diamond cubic Si (Fd-3m), Ge on Si's site next to Sn on Si's site / DFT-r2SCAN / lowest energy found relative to the nearest pair (charge 0, 3.85 Å apart) 0.03 eV / lowest energy found relative to the nearest pair (charge 0, 4.52 Å apart) 0.01 eV / lowest energy found relative to the nearest pair (charge 0, 5.45 Å apart) 0.01 eV
tetragonal BaMn2V2O8 (barium manganese vanadium oxide) (I41/acd) / r²SCAN+U / hole mass (in the ab plane) 13 m_e / hole mass (along c) 7.7 m_e
orthorhombic ZrSnS3 (zirconium tin sulfide) (Pnma) / r²SCAN + spin-orbit coupling (remark: The undoped crystal's own electrons and holes change the coefficient by 10 μV/K or more up to 10¹⁸ per cm³ at 900 K, and the second set's often at heavier doping and lower temperature too. Those values hang on the gap, and on giving electrons and holes the same relaxation time. r2SCAN usually makes a gap too narrow. HSE06 gives these bands a gap of 1.52 eV) / undoped conductivity over relaxation time (600 K) 0.00016 ×10¹⁸ per Ω m s / undoped conductivity over relaxation time (900 K) 0.010 ×10¹⁸ per Ω m s
fergusonite LaNbO4 (C2/c), point defect Cd_Nb, site fraction 1/4 / DFT-HSE06 (remark: doubtful: it includes the strain energy of another functional's geometry) / substitution energy 12.93 eV
Sr2AgSi2 (C2/m) / DFT-r2SCAN / unscreened plasma energy of free electrons 2.45 eV / least unscreened plasma energy over polarisations 1.66 eV / lowest plasmon 12.45 eV / sunlight absorbed by an opaque piece 59 % / daylight through a 10 nm film 36 % / width of hyperbolic range 0.07 eV
trigonal SrMg2As2 (strontium magnesium arsenide) (P-3m1), point defect C_As, at the chemical potential limit most favorable to the defect / r²SCAN+rVV10 with HSE06 band edges (remark: further charges may be stable) / formation energy with Fermi level at valence band top (charge +1) 2.79 eV / formation energy with Fermi level at valence band top (charge 0) 2.32 eV / formation energy with Fermi level at valence band top (charge -1) 2.83 eV
hexagonal Ir5B4 (iridium boride) (P63/mmc) / DFT-r2SCAN / nearest neighbours (B–B) 2.10 Å / nearest neighbours (Ir–B) 2.10 Å
monoclinic RbNaLaBr5 (rubidium sodium lanthanum bromide) (C2/c) / r²SCAN+rVV10 / field gradient Vzz (Rb) -3.78 ×10²¹ V/m² / field gradient's asymmetry (Rb) 0.58 / quadrupole coupling size (Rb) 12.2 MHz / highest NQR line (Rb) 6.43 MHz / field gradient Vzz (Na) 0.50 ×10²¹ V/m² / field gradient's asymmetry (Na) 0.50